First-principles data

According to r2SCAN meta-GGA, Sc4Se2S (Cmmm) has a net magnetic moment of 0.00 μB per atom. According to DFT (PBEsol), UAu2Sn (R-3m) (uniaxial [1-100] strain of +2.25%, laterally clamped) has a net magnetic moment of 0.00 μB per atom. At the r²SCAN+rVV10 level, MnTiSe4 (P2/m) shows a net magnetic moment of 0.51 μB per atom. According to r²SCAN+U, Bi2Cu(SeO3)4 (P21/c) has a net magnetic moment of 0.05 μB per atom.